Calculated properties

At the r²SCAN+U level, CoNb2O8Sn (C2/m) shows a volume of 11.7 Å³ per atom.

At the rVV10 level, hexagonal niobium diboride shows a volume of 9.4 Å³ per atom.